{"formula": "barium lutetium fluoride BaLu2F8", "sg": "No. 12", "xc": "r2SCAN meta-GGA", "number of electrons in occupied 5p states per Ba atom": 5.9, "occupied Ba 5p band centre relative to the VBM [eV]": -8.96, "number of electrons in occupied 5d states per Lu atom": 0.9, "occupied Lu 5d band centre relative to the VBM [eV]": -2.95, "number of electrons in occupied 4f states per Lu atom": 14, "occupied Lu 4f band centre relative to the VBM [eV]": -0.50}